{"formula": "PtAgZn2", "sg": "Pmmm", "xc": "DFT (r2SCAN)", "real part of the dielectric function at 633 nm": -11, "imaginary part of the relative permittivity at 633 nm": 5.6}
{"formula": "YAgSn", "sg": "P63mc", "xc": "DFT (r2SCAN)", "real part of the dielectric function at 633 nm": 11, "imaginary part of the relative permittivity at 633 nm": 35}
{"formula": "Y2MgHfN", "sg": "P4/mmm", "xc": "DFT (r2SCAN)", "real part of the dielectric function at 633 nm": 3.4, "imaginary part of the relative permittivity at 633 nm": 15}
{"formula": "NiIn6", "sg": "P4/mmm", "xc": "DFT (r2SCAN)", "real part of the dielectric function at 633 nm": -25, "imaginary part of the relative permittivity at 633 nm": 23}
{"formula": "RhGa4Al", "sg": "I4/mcm", "xc": "DFT (r2SCAN)", "real part of the dielectric function at 633 nm": 11, "imaginary part of the relative permittivity at 633 nm": 25}
{"formula": "Ag3In", "sg": "I4/mmm", "xc": "DFT (r2SCAN)", "real part of the dielectric function at 633 nm": -14, "imaginary part of the relative permittivity at 633 nm": 9.3}
{"formula": "CaCo2B6", "sg": "Immm", "xc": "DFT (r2SCAN)", "real part of the dielectric function at 633 nm": -0.51, "imaginary part of the relative permittivity at 633 nm": 15}
{"formula": "La4Ag3Au2", "sg": "P-3m1", "xc": "DFT (r2SCAN)", "real part of the dielectric function at 633 nm": -11, "imaginary part of the relative permittivity at 633 nm": 16}
{"formula": "Nb4ZnGe", "sg": "P4/mcc", "xc": "DFT (r2SCAN)", "real part of the dielectric function at 633 nm": 0.37, "imaginary part of the relative permittivity at 633 nm": 28}
{"formula": "YPd2Ge2", "sg": "I4/mmm", "xc": "DFT (r2SCAN)", "real part of the dielectric function at 633 nm": -4.0, "imaginary part of the relative permittivity at 633 nm": 10}
{"formula": "Co2MnAl", "sg": "P4/mmm", "xc": "DFT (r2SCAN)", "real part of the dielectric function at 633 nm": 11, "imaginary part of the relative permittivity at 633 nm": 18}
{"formula": "LaPd3Bi3", "sg": "P63/m", "xc": "r2SCAN+rVV10", "real part of the dielectric function at 633 nm": -1.1, "imaginary part of the relative permittivity at 633 nm": 17}
{"formula": "Zr5NiSn3", "sg": "P63/mcm", "xc": "DFT (r2SCAN)", "real part of the dielectric function at 633 nm": 6.7, "imaginary part of the relative permittivity at 633 nm": 17}
{"formula": "CaRuAl11", "sg": "C2/m", "xc": "DFT (r2SCAN)", "real part of the dielectric function at 633 nm": -14, "imaginary part of the relative permittivity at 633 nm": 32}
{"formula": "CaCuAu3", "sg": "I4mm", "xc": "DFT (r2SCAN)", "real part of the dielectric function at 633 nm": -6.9, "imaginary part of the relative permittivity at 633 nm": 13}
{"formula": "ErPt2Si2", "sg": "I4/mmm", "xc": "DFT (r2SCAN)", "real part of the dielectric function at 633 nm": -3.5, "imaginary part of the relative permittivity at 633 nm": 12}
{"formula": "Pd2TiGe", "sg": "I4/mmm", "xc": "DFT (r2SCAN)", "real part of the dielectric function at 633 nm": 6.7, "imaginary part of the relative permittivity at 633 nm": 30}
{"formula": "Zr2Ru6C", "sg": "Fm-3m", "xc": "DFT (r2SCAN)", "real part of the dielectric function at 633 nm": 8.9, "imaginary part of the relative permittivity at 633 nm": 19}
{"formula": "Ni2PtAl3", "sg": "P4/mmm", "xc": "DFT (r2SCAN)", "real part of the dielectric function at 633 nm": -0.18, "imaginary part of the relative permittivity at 633 nm": 7.6}
{"formula": "Pd4Pt", "sg": "I4/m", "xc": "DFT (r2SCAN)", "real part of the dielectric function at 633 nm": -19, "imaginary part of the relative permittivity at 633 nm": 19}
{"formula": "Mg3Pd2Ag2", "sg": "C2/m", "xc": "DFT (r2SCAN)", "real part of the dielectric function at 633 nm": -15, "imaginary part of the relative permittivity at 633 nm": 4.9}
{"formula": "MgMnGa2", "sg": "P4/mmm", "xc": "DFT (r2SCAN)", "real part of the dielectric function at 633 nm": -7.7, "imaginary part of the relative permittivity at 633 nm": 29}
{"formula": "Ba4Ir2CuZn", "sg": "P-6m2", "xc": "r2SCAN+rVV10", "real part of the dielectric function at 633 nm": 3.5, "imaginary part of the relative permittivity at 633 nm": 12}
{"formula": "Ni2RuRh", "sg": "I-4m2", "xc": "DFT (r2SCAN)", "real part of the dielectric function at 633 nm": -33, "imaginary part of the relative permittivity at 633 nm": 45}